scheelite-type CaZnF$_{4}$ (112) by r2SCAN -> surface energy per unit area 0.62 J m-2
low-BaSi$_{2}$O$_{5}$, oxygen interstitial by HSE06 -> charge-state transition level (2+/+) referenced to the VBM 0.42 eV, charge-state transition level (2+/+) under the CBM 6.18 eV, charge-state transition level (+/0) referenced to the VBM 1.23 eV, charge-state transition level (+/0) under the CBM 5.37 eV, charge-state transition level (0/-) referenced to the VBM 3.25 eV, charge-state transition level (0/-) under the CBM 3.36 eV